Calculated properties

glassy Ti$_{0.45}$Ta$_{0.3}$Zr$_{0.25}$O$_{2.15}$ was studied in r²SCAN (remark: a learned potential made the glass), where its static dielectric constant equals 23.1.

amorphous Hf57Si24Mg19 oxide was studied in r²SCAN (remark: a learned potential made the glass), where its static dielectric constant equals 13.305.

glassy Al$_{0.92}$Ti$_{0.08}$O$_{1.54}$ was studied in r²SCAN (remark: a learned potential made the glass), where its static dielectric constant equals 9.144.

Within r²SCAN, amorphous As27S73 (remark: a learned potential made the glass) is found to have a static dielectric constant of 7.89.